Computed values

[DFT-r2SCAN] ZnAl2S4 (space group I-4): average Bader charge of Zn = 0.97 e, average Bader charge of Al = 2.35 e, average Bader charge of S = -1.42 e
[DFT-r2SCAN] AgGaCr4S8 (space group F-43m): average Bader charge of Ag = 0.46 e, average Bader charge of Ga = 1.33 e, average Bader charge of Cr = 1.41 e, average Bader charge of S = -0.93 e
[DFT-r2SCAN] BaAl2Si2 (space group I4/mmm): average Bader charge of Ba = 1.31 e, average Bader charge of Al = 1.78 e, average Bader charge of Si = -2.44 e
[r²SCAN+rVV10] Fr4HgBi2 (space group R-3m): average Bader charge of Fr = 0.67 e, average Bader charge of Hg = -0.47 e, average Bader charge of Bi = -1.10 e